Computed values

Within DFT (r2SCAN), ScLiNaSbS₄ (P2/m) is found to have a volume of the conventional unit cell of 161.8 Å³ and a number of atoms in the cell of 8.